Calculated properties

Bi(01-12) [R-3m]/Ag2F(10-10) [P-3m1]
functional: r2SCAN+rVV10
work of separation per unit area: 0.91 J/m2
minimum atom–atom distance between film and substrate: 2.71 Å
contact potential difference Φ(Bi) − Φ(Ag2F): -0.98 eV

Sr2MnAlS5 (P1)
functional: r2SCAN
elastic shear modulus: 27.4 GPa
Young's modulus (Y): 69.1 GPa
Poisson ratio (ν): 0.26
theoretical density: 3.44 g cm⁻³
bulk modulus (K): 48.1 GPa
universal anisotropy index A^U: 0.52

La2BiO5 (C2)
functional: r2SCAN
elastic constant C46: -14.3 GPa

NiRh4Si2 (R-3m)
functional: r2SCAN
minimum rhodium–silicon bond distance d_min: 2.40 Å
minimum nickel–rhodium bond distance d_min: 2.48 Å